Calculated properties

crystal	space group	functional	result
Cd3Hg2Se3TeS	Cm	PBEsol	unit cell volume 578.0 Å³; number of formula units Z 2
K₂Ba₂AsP	P4̄m2, no. 115	r2SCAN+D3(BJ)	unit cell volume 225.4 Å³; number of atoms in the cell 6